DFT results

[DFT-r2SCAN] silica (space group I-43m): average Bader charge of Si = 3.37 e, average Bader charge of O = -1.68 e
[DFT-r2SCAN] Sc3RuPt2Ga3 (space group P-62m): average Bader charge of Sc = 1.62 e, average Bader charge of Ru = -1.14 e, average Bader charge of Pt = -1.79 e, average Bader charge of Ga = -0.04 e
[DFT-r2SCAN] Sc4OsHg3 (space group P4/mmm): average Bader charge of Sc = 1.55 e, average Bader charge of Os = -1.97 e, average Bader charge of Hg = -1.41 e
[r²SCAN+rVV10] Ca2LaBi5 (space group I4/mmm): average Bader charge of Ca = 1.36 e, average Bader charge of La = 1.45 e, average Bader charge of Bi = -0.83 e
[r²SCAN+rVV10] CsCoNpSe3 (space group Cmcm): average Bader charge of Cs = 0.80 e, average Bader charge of Co = 0.56 e, average Bader charge of Np = 1.82 e, average Bader charge of Se = -1.06 e
[DFT-r2SCAN] YNiGe (space group Pnma): average Bader charge of Y = 1.67 e, average Bader charge of Ni = -0.69 e, average Bader charge of Ge = -0.97 e
[DFT-r2SCAN] LaAu2Si2 (space group I4/mmm): average Bader charge of La = 1.60 e, average Bader charge of Au = -0.86 e, average Bader charge of Si = 0.06 e
[DFT-r2SCAN] Sr2CeNpN4 (space group P2/m): average Bader charge of Sr = 1.43 e, average Bader charge of Ce = 1.97 e, average Bader charge of Np = 2.09 e, average Bader charge of N = -1.73 e
[r²SCAN+rVV10] SiTeS (space group P2_1/c): average Bader charge of Si = 1.80 e, average Bader charge of Te = -0.46 e, average Bader charge of S = -1.34 e
[r²SCAN+rVV10] Y7SbSe5 (space group Cmcm): average Bader charge of Y = 1.51 e, average Bader charge of Sb = -2.26 e, average Bader charge of Se = -1.67 e
[r²SCAN+rVV10] KLi2LaI6 (space group R3): average Bader charge of K = 0.83 e, average Bader charge of Li = 0.91 e, average Bader charge of La = 1.90 e, average Bader charge of I = -0.76 e
[r²SCAN+rVV10] Ag2NiVSe4 (space group P-42m): average Bader charge of Ag = 0.29 e, average Bader charge of Ni = 0.40 e, average Bader charge of V = 1.35 e, average Bader charge of Se = -0.58 e
[DFT-r2SCAN] Mg3PdGa (space group Pmmn): average Bader charge of Mg = 1.50 e, average Bader charge of Pd = -2.60 e, average Bader charge of Ga = -1.88 e
[r²SCAN+rVV10] PbZn2Br6 (space group C2/c): average Bader charge of Pb = 1.21 e, average Bader charge of Zn = 1.03 e, average Bader charge of Br = -0.54 e
[DFT-r2SCAN] YFe2Al10 (space group Cmcm): average Bader charge of Y = 1.55 e, average Bader charge of Fe = -3.68 e, average Bader charge of Al = 0.58 e
[DFT-r2SCAN] Fe5Te4 (space group C2/m): average Bader charge of Fe = 0.41 e, average Bader charge of Te = -0.51 e